Simulation summary

Compound	Space group	System	Theory	Remark	Result
monoclinic Mg2Pt2Ge	C2/c, no. 15	-	r2SCAN meta-GGA	-	imaginary part of the interband dielectric function at 3 eV 11; imaginary part of the interband dielectric function at 5 eV 7.1
monoclinic C5H9N3O	P21/c, no. 14	-	r²SCAN+rVV10 shifted to the HSE06 gap	-	refractive index n (λ → ∞) 1.70; ion-clamped dielectric constant 2.88; 589 nm refractive index 1.72; static electronic birefringence 0.123; birefringence at 589 nm 0.134; reciprocal dispersive power 38
Sr2Rh3Ir2B4	Fmmm	-	r2SCAN meta-GGA	metallic, and in good metals electrons carry most of the heat	bulk modulus divided by modulus of rigidity 1.84; compressional wave velocity 5.57 km/s; shear-wave speed cs 3.13 km/s; mean sound velocity vm 3.48 km/s; Debye temperature (ΘD) 426 K; theoretical minimum κL 1.1 W/(m K)
monoclinic C14H10O4	P2/c, no. 13	-	r²SCAN+rVV10	-	V/N 9.3 Å3/atom
hexagonal ZrPdZn	P63/mmc, no. 194	-	r2SCAN meta-GGA	-	second-order elastic constant C11 225 GPa; second-order elastic constant C12 122 GPa; second-order elastic constant C13 93.3 GPa; second-order elastic constant C33 171 GPa; second-order elastic constant C44 41.6 GPa
monoclinic Zr4PS5	C2/m, no. 12	-	r2SCAN meta-GGA	-	zz component of the P electric-field-gradient tensor in its principal axis system 0.29 ×10²¹ V/m²; η of the EFG at P 0.32
Ba4Al3Si	Pmm2	-	r2SCAN meta-GGA	-	maximum ρλ over the transport axes 192 ×10⁻¹⁶ Ω m²
CsSiS3	P-1	-1.5% uniaxial strain along [100]	r²SCAN0	-	computed electronic band gap 4.24 eV
trigonal Mg3Mn3Se4Te2	P3m1, no. 156	+3% equibiaxial strain in (0001)	CHGNet 0.3.0+D3(BJ) (machine-learned potential)	not the ground state	strain energy 4.462 meV/atom; mean in-plane stress (negative in compression) 0.910 GPa
tetragonal Tl2CuSnS4	I-4, no. 82	-	r²SCAN+rVV10 shifted to the HSE06 gap	-	no(589 nm) 3.04; refractive index at 589 nm for light polarized along c 2.59
orthorhombic W2C (010)/tetragonal TaRu (101) interface, fit 2	-	-	r²SCAN+rVV10	-	work of separation W_sep 5.00 J/m²; shortest nearest-neighbor distance across the interface 2.11 Å
tetragonal NbGa3 (001)/rhombohedral KPrS2 (10-14) interface	-	-	r²SCAN+rVV10 with HSE06 band edges	this method failed a lab check: a barrier's change between two metals on one substrate; 4f levels left out	Schottky barrier Φn 0.85 eV; Schottky barrier Φp 2.22 eV
Ca3Au4Sn	R-3m	-	r2SCAN meta-GGA	-	DOS(EF) 0.43 per eV per atom
TiNb2	Cmcm	(001) surface, 7.1 Å film	r2SCAN meta-GGA	-	specific surface energy 1.99 J/m²
RbCuPaS3	Cmcm	-	r²SCAN+rVV10	-	a-axis hole effective mass 19 m_e
ZnHgSSe	P3m1	-3% biaxial strain in the (10-10) plane	GGA-PBEsol	-	frequency of the lowest Γ-point optical mode (negative values denote imaginary frequencies) 29.73 1/cm